SnGeO4 (space group P21/c) by MACE-MPA-0 (machine-learned potential) -> volume of the unit cell (12 atoms) 122.2 Å³